Calculated properties

Formula, Symmetry, Case, Method, "r2SCAN electron-phonon resistivity at 300 K, SOC-corrected where applicable [micro-ohm cm]", "r2SCAN electron mean free path at 300 K, including any spin-orbit correction [nm]"
NiCo2Se4, Fd-3m, spin-orbit: if heavy, "phonons alone in r2SCAN, at 300 K", 45.85, 7.8